DFT results

Sn2InCo3 in P6/mmm, hexagonal by r²SCAN -> C11 197 GPa, C12 80.4 GPa, C13 51.7 GPa, C33 228 GPa, C44 63.9 GPa